formula & space group & system & theory & remark & result \\
\hline
ZrY$_2$CaO$_6$ & R3, #146 & missing Zr atom & r2SCAN with HSE06 band edges & - & ZPL energy for electron capture by the -3 charge state 3.73 eV; Franck-Condon shift d$_{FC}$ for capture of an electron by a center of charge -3 1.15 eV; avg. phonon energy (e⁻ capture at q = -3) 48 meV; HR factor S, lower limit (e⁻ capture, charge state -3) 23.9; classical barrier for electron capture by multiphonon emission at a center of charge -3 1.45 eV; vertical emission energy for radiative electron capture by the -3 state 2.58 eV \\
ordered In$_{0.125}$Al$_{0.875}$N & Cm, #8 & antisite N on the In sublattice & HSE & - & ZPL position for hole capture by a center of charge 0 2.32 eV; E$_{rel}$ (h⁺ capture at q = 0) 0.98 eV; ⟨ħω⟩ (h⁺ capture, initial q = 0) 67 meV; S (Huang–Rhys, lower bound) for h⁺ capture at q = 0 14.7; classical hole capture barrier (q = 0) 0.46 eV; E$_{em}$ (radiative h⁺ capture, initial charge 0) 1.34 eV \\
perovskite ScLaO$_3$ & - & Zr substitutional on Sc & r2SCAN with HSE06 band edges & further charges may be stable & ZPL position for hole capture by a center of charge 0 5.17 eV \\
TiO$_2$(B) & C2/m, #12 & Ga substitutional on Ti, site 4i at 0.19 0 0.78 & r2SCAN with HSE06 band edges & further charges may be stable & ZPL energy for electron capture by the 0 charge state 3.29 eV; Franck-Condon shift d$_{FC}$ for capture of an electron by a center of charge 0 1.30 eV; avg. phonon energy (e⁻ capture at q = 0) 63 meV; HR factor S, lower limit (e⁻ capture, charge state 0) 20.5; classical barrier for electron capture by multiphonon emission at a center of charge 0 0.77 eV; vertical emission energy for radiative electron capture by the 0 state 1.99 eV \\
BaGaBO$_3$F$_2$ & P6$_3$/m, #176 & Mg substitutional on Ga & r2SCAN with HSE06 band edges & further charges may be stable & ZPL energy for electron capture by the 0 charge state 5.08 eV; Franck-Condon shift d$_{FC}$ for capture of an electron by a center of charge 0 1.51 eV; avg. phonon energy (e⁻ capture at q = 0) 83 meV; HR factor S, lower limit (e⁻ capture, charge state 0) 18.3; classical barrier for electron capture by multiphonon emission at a center of charge 0 2.11 eV; vertical emission energy for radiative electron capture by the 0 state 3.57 eV \\
Pb2ZrTiO6 & R3m & Nb on Zr's site & r2SCAN with HSE06 band edges & - & ZPL position for hole capture by a center of charge 0 3.26 eV; E$_{rel}$ (h⁺ capture at q = 0) 0.67 eV; ⟨ħω⟩ (h⁺ capture, initial q = 0) 63 meV; E$_{em}$ (radiative h⁺ capture, initial charge 0) 2.59 eV; emission linewidth at 300 K for hole capture by the 0 charge state 0.53 eV \\
ordered AlSb$_{0.5}$As$_{0.5}$ & P$\bar{4}$m2, #115 & missing Al atom & r2SCAN+rVV10 with HSE06 band edges & further charges may be stable & ZPL energy for electron capture by the 0 charge state 0.97 eV; Franck-Condon shift d$_{FC}$ for capture of an electron by a center of charge 0 0.26 eV; avg. phonon energy (e⁻ capture at q = 0) 24 meV; HR factor S, lower limit (e⁻ capture, charge state 0) 10.7; classical barrier for electron capture by multiphonon emission at a center of charge 0 0.49 eV; vertical emission energy for radiative electron capture by the 0 state 0.71 eV \\
Cu6Zn3Sn3Se4S8 & Cm & V on Sn's site, site 2a at 0.67 0 0.84 & r2SCAN with HSE06 band edges & - & ZPL position for hole capture by a center of charge -1 0.76 eV; E$_{rel}$ (h⁺ capture at q = -1) 0.10 eV; E$_{em}$ (radiative h⁺ capture, initial charge -1) 0.66 eV; emission linewidth at 300 K for hole capture by the -1 charge state 0.17 eV \\
wolframite-type MoMgO$_4$ & - & missing O atom, site 4g at 0.28 0.39 0.06 & r2SCAN with HSE06 band edges & further charges may be stable & ZPL position for hole capture by a center of charge +1 2.86 eV; E$_{rel}$ (h⁺ capture at q = +1) 1.11 eV; ⟨ħω⟩ (h⁺ capture, initial q = +1) 67 meV; S (Huang–Rhys, lower bound) for h⁺ capture at q = +1 16.7; classical hole capture barrier (q = +1) 0.68 eV; E$_{em}$ (radiative h⁺ capture, initial charge +1) 1.74 eV \\
Cd2P6O17 & P21/c & S on O's site, site 4e at 0.45 0.64 0.58 & r2SCAN with HSE06 band edges & By its imaginary polar vibration the perfect crystal would distort at 0 K, and these numbers are for the undistorted form & ZPL energy for electron capture by the +1 charge state 5.14 eV; Franck-Condon shift d$_{FC}$ for capture of an electron by a center of charge +1 1.73 eV; avg. phonon energy (e⁻ capture at q = +1) 69 meV; classical barrier for electron capture by multiphonon emission at a center of charge +1 1.67 eV; vertical emission energy for radiative electron capture by the +1 state 3.40 eV; emission FWHM at 300 K for electron capture in charge state +1 0.87 eV \\
BaGeTeO$_6$ & P312, #149 & Al substitutional on Ge & r2SCAN with HSE06 band edges & further charges may be stable & ZPL energy for electron capture by the 0 charge state 3.10 eV; Franck-Condon shift d$_{FC}$ for capture of an electron by a center of charge 0 1.65 eV; avg. phonon energy (e⁻ capture at q = 0) 67 meV; HR factor S, lower limit (e⁻ capture, charge state 0) 24.6; classical barrier for electron capture by multiphonon emission at a center of charge 0 0.32 eV; vertical emission energy for radiative electron capture by the 0 state 1.46 eV \\
skippenite (Bi2TeSe2) & R-3m & Se vacancy & r2SCAN+rVV10 with HSE06 band edges & - & ZPL position for hole capture by a center of charge 0 0.72 eV; E$_{rel}$ (h⁺ capture at q = 0) 0.30 eV; ⟨ħω⟩ (h⁺ capture, initial q = 0) 9 meV; S (Huang–Rhys, lower bound) for h⁺ capture at q = 0 33.1; classical hole capture barrier (q = 0) 0.14 eV; E$_{em}$ (radiative h⁺ capture, initial charge 0) 0.41 eV \\
Na3AsS3 & P213 & Na on As's site & r2SCAN with HSE06 band edges & - & ZPL energy for electron capture by the -1 charge state 1.39 eV; Franck-Condon shift d$_{FC}$ for capture of an electron by a center of charge -1 0.76 eV; avg. phonon energy (e⁻ capture at q = -1) 24 meV; HR factor S, lower limit (e⁻ capture, charge state -1) 30.9; classical barrier for electron capture by multiphonon emission at a center of charge -1 0.13 eV; vertical emission energy for radiative electron capture by the -1 state 0.64 eV \\
TiScSbO$_6$ & P$\bar{3}$1c, #163 & H interstitial defect & r2SCAN with HSE06 band edges & further charges may be stable & ZPL position for hole capture by a center of charge 0 3.71 eV; E$_{rel}$ (h⁺ capture at q = 0) 0.84 eV; ⟨ħω⟩ (h⁺ capture, initial q = 0) 79 meV; S (Huang–Rhys, lower bound) for h⁺ capture at q = 0 10.6; classical hole capture barrier (q = 0) 2.47 eV; E$_{em}$ (radiative h⁺ capture, initial charge 0) 2.88 eV \\
Nb$_2$SrO$_6$ & P2$_1$/c, #14 & Ti substitutional on Nb, site 4e at 0.48 0.03 0.36 & r2SCAN with HSE06 band edges & - & ZPL energy for electron capture by the 0 charge state 3.37 eV; Franck-Condon shift d$_{FC}$ for capture of an electron by a center of charge 0 1.23 eV; avg. phonon energy (e⁻ capture at q = 0) 57 meV; HR factor S, lower limit (e⁻ capture, charge state 0) 21.5; classical barrier for electron capture by multiphonon emission at a center of charge 0 0.93 eV; vertical emission energy for radiative electron capture by the 0 state 2.14 eV \\
olivine-type Ca$_2$GeO$_4$ & - & interstitial O & HSE & - & ZPL position for hole capture by a center of charge -1 3.19 eV; E$_{rel}$ (h⁺ capture at q = -1) 3.57 eV \\
calcium ferrite-type MgAl2O4 & Pnma & interstitial Al & r2SCAN with HSE06 band edges & further charges may be stable & ZPL position for hole capture by a center of charge +2 4.75 eV; E$_{rel}$ (h⁺ capture at q = +2) 1.95 eV; ⟨ħω⟩ (h⁺ capture, initial q = +2) 71 meV; S (Huang–Rhys, lower bound) for h⁺ capture at q = +2 27.6; classical hole capture barrier (q = +2) 1.01 eV; E$_{em}$ (radiative h⁺ capture, initial charge +2) 2.80 eV \\
MgAgYF$_6$ & P4$_2$nm, #102 & missing F atom, site 4c at 0.17 0.17 0.51 & r2SCAN with HSE06 band edges & further charges may be stable & ZPL position for hole capture by a center of charge -1 2.55 eV \\
NbLuO$_4$ & P2/c, #13 & Zr substitutional on Lu & r2SCAN with HSE06 band edges & further charges may be stable & ZPL position for hole capture by a center of charge 0 4.07 eV; E$_{rel}$ (h⁺ capture at q = 0) 0.78 eV; ⟨ħω⟩ (h⁺ capture, initial q = 0) 79 meV; S (Huang–Rhys, lower bound) for h⁺ capture at q = 0 9.9; classical hole capture barrier (q = 0) 3.45 eV; E$_{em}$ (radiative h⁺ capture, initial charge 0) 3.29 eV \\
NbAlBa$_2$O$_6$ & Fm$\bar{3}$m, #225 & Mn substitutional on Nb & r2SCAN with HSE06 band edges & - & ZPL position for hole capture by a center of charge -2 2.99 eV; E$_{rel}$ (h⁺ capture at q = -2) 1.08 eV; ⟨ħω⟩ (h⁺ capture, initial q = -2) 63 meV; S (Huang–Rhys, lower bound) for h⁺ capture at q = -2 17.1; classical hole capture barrier (q = -2) 0.84 eV; E$_{em}$ (radiative h⁺ capture, initial charge -2) 1.91 eV \\
wurtzite BeTe & - & Ga substitutional on Be & r2SCAN with HSE06 band edges & - & ZPL position for hole capture by a center of charge 0 1.94 eV; E$_{rel}$ (h⁺ capture at q = 0) 0.22 eV; ⟨ħω⟩ (h⁺ capture, initial q = 0) 33 meV; S (Huang–Rhys, lower bound) for h⁺ capture at q = 0 6.8; classical hole capture barrier (q = 0) 3.30 eV; E$_{em}$ (radiative h⁺ capture, initial charge 0) 1.71 eV \\
V$_2$Bi$_4$O$_{11}$ & P$\bar{1}$, #2 & interstitial vanadium & r2SCAN with HSE06 band edges & further charges may be stable & ZPL position for hole capture by a center of charge +4 2.16 eV; E$_{rel}$ (h⁺ capture at q = +4) 0.73 eV; ⟨ħω⟩ (h⁺ capture, initial q = +4) 76 meV; S (Huang–Rhys, lower bound) for h⁺ capture at q = +4 9.6; E$_{em}$ (radiative h⁺ capture, initial charge +4) 1.43 eV \\
GaN & - & antisite N on the Ga sublattice & r2SCAN with HSE06 band edges & - & ZPL position for hole capture by a center of charge 0 1.94 eV; E$_{rel}$ (h⁺ capture at q = 0) 0.50 eV; ⟨ħω⟩ (h⁺ capture, initial q = 0) 60 meV; S (Huang–Rhys, lower bound) for h⁺ capture at q = 0 8.4; classical hole capture barrier (q = 0) 1.04 eV; E$_{em}$ (radiative h⁺ capture, initial charge 0) 1.44 eV \\
alpha-Si$_3$N$_4$ & P31c, #159 & Ga substitutional on Si, site 6c at 0.09 0.83 0.29 & r2SCAN with HSE06 band edges & further charges may be stable & ZPL energy for electron capture by the 0 charge state 4.99 eV; Franck-Condon shift d$_{FC}$ for capture of an electron by a center of charge 0 0.75 eV; avg. phonon energy (e⁻ capture at q = 0) 89 meV; HR factor S, lower limit (e⁻ capture, charge state 0) 8.4; classical barrier for electron capture by multiphonon emission at a center of charge 0 6.02 eV; vertical emission energy for radiative electron capture by the 0 state 4.24 eV \\